First-principles data

formula & symmetry & case & functional & direction-averaged lattice thermal conductivity κL at 300 K from dispersion-corrected r2SCAN [W/m·K] & lowest principal lattice thermal conductivity at 300 K from the phonon Boltzmann equation with r2SCAN force constants [W/m·K] & lattice thermal conductivity anisotropy ratio κ_max/κ_min at 300 K (BTE, r2SCAN) & mean phonon Γ/ω at 300 K (r2SCAN BTE) [%] & off-diagonal share of the lattice thermal conductivity at 300 K from r2SCAN Boltzmann transport [%] \\
\hline
HgZnTe2 & I-42d & temperature: 300 & Boltzmann equation in r2SCAN+rVV10 & 1.07 & 1.04 & 1.09 & 4.10 & 8.14 \\